DFT results

La2Co2In in Immm by r²SCAN => Bader partial charge averaged over La sites 1.19 e, Bader partial charge averaged over Co sites -0.83 e, Bader partial charge averaged over In sites -0.73 e
1T-Se₂Zr in P3̄m1, #164, at a pressure of 0.5 GPa by optB88-vdW => Hill-averaged shear modulus GH 24.58 GPa, Hill Young's modulus EH 60.90 GPa, C11 117.9 GPa, C12 26.40 GPa, C13 12.99 GPa
triclinic C₁₈H₂₆N₆O₁₀ in P1̄, #2 by r2SCAN + spin-orbit coupling => r²SCAN energy gap with spin-orbit interaction 3.70 eV
orthorhombic AuBaNSr in Cmcm, #63 by r2SCAN + spin-orbit coupling (remark: The undoped crystal's own electrons and holes change the coefficient by 10 μV/K or more up to 10¹⁹ per cm³ at 300 K, up to 10²⁰ at 600 K and up to 10²¹ at 900 K, and the second set's often at heavier doping and lower temperature too. Those values, of which some even have their sign reversed, hang on the gap, and on giving electrons and holes the same relaxation time. r2SCAN usually makes a gap too narrow) => intrinsic Seebeck coefficient along the c axis at 300 K 172 μV/K, intrinsic Seebeck coefficient along the c axis at 600 K 63 μV/K